Sc₃Ru₂Ga (P4/mmm) / r2SCAN meta-GGA / volume of the unit cell (6 atoms) 102.7 Å³ / volume per atom 17.11 Å³
In₂MnFeO₆ (P6̄m2) / CHGNet 0.3.0 (machine-learned potential) / unit cell volume 122.9 Å³ / number of atoms in the cell 10
LaIrGaN (P4/nmm) / HSE03 / unit cell volume 139.8 Å³ / number of formula units Z 2 / volume per atom 17.47 Å³
C₈H₄Cl₂N₂ (C2/c) / rVV10 / cell volume V 759.2 Å³ / number of formula units Z 4
Au₆AlSi (Fm3̄m) / r2SCAN meta-GGA / volume of the conventional unit cell 543.0 Å³ / number of atoms in the cell 32 / volume per atom 16.97 Å³
Fe2Co3Si (P-3m1) / r2SCAN meta-GGA / cell volume 66.84 Å³ / number of atoms in the cell 6 / volume per atom 11.14 Å³
NbP (Fm-3m) / DFT (PBE) / unit cell volume 131.1 Å³ / number of atoms in the cell 8 / volume per atom 16.38 Å³
CoRuBe₆ (P4/mmm) / r2SCAN meta-GGA / unit cell volume (8 atoms) 70.48 Å³
LuNbO₄ (P4̄m2) / DFT (PBE) / unit-cell volume (Z = 1) 69.00 Å³ / volume per atom 11.50 Å³
Ta₂Ru (Fmmm) / r2SCAN meta-GGA / volume of the conventional unit cell (Z = 4) 197.6 Å³ / volume per atom 16.47 Å³
NaYNH (P4/mmm) / HSE06 hybrid DFT / unit-cell volume 55.80 Å³ / number of formula units Z 1
AgGaZr₂O₆ (P4/mmm) / DFT (PBEsol) / unit-cell volume (10 atoms) 132.9 Å³
InAl₃P₄ (P6₃mc) / r2SCAN meta-GGA / cell volume 346.9 Å³ / number of formula units Z 2
Ba₂SI₂ (C2/m) / rVV10 / volume of the conventional unit cell 423.2 Å³ / number of formula units Z 2
Ba₂Sc₅In₃O₂ (I4/mmm) / r2SCAN meta-GGA / volume of the conventional unit cell (Z = 2) 571.0 Å³ / volume per atom 23.79 Å³
CsAlH₂ (Cmcm) / r2SCAN meta-GGA / unit cell volume 382.4 Å³ / number of formula units Z 4 / volume per atom 23.90 Å³
Sc3RhCu2 (P-3m1) / r2SCAN meta-GGA / volume of the conventional unit cell 202.0 Å³ / number of formula units Z 2
ZrSnSSe3 (Pm) / HSE06+D3 / volume of the unit cell (Z = 2) 310.0 Å³
Na₂Zn₃SnAs₄ (Cm) / r2SCAN meta-GGA / volume of the unit cell (Z = 2) 450.2 Å³
CdZnSe₂ (P4̄m2) / PBE+D4+SOC / cell volume V 101.8 Å³ / number of formula units Z 1 / volume per atom 25.45 Å³
NdRhIn₂ (Cmcm) / SevenNet-l3i5 (machine-learned potential) / conventional cell volume (16 atoms) 370.7 Å³ / volume per atom 23.17 Å³
MoGeAs (C2/m) / r2SCAN meta-GGA / unit cell volume (12 atoms) 202.3 Å³
HfZr₂Pt₃Ga₃ (Amm2) / DFT (PBEsol) / unit cell volume 309.0 Å³ / number of atoms in the cell 18
Zr₂Ti₂VN₅ (Immm) / DFT (PBE) (remark: not the ground state) / unit-cell volume (20 atoms) 212.4 Å³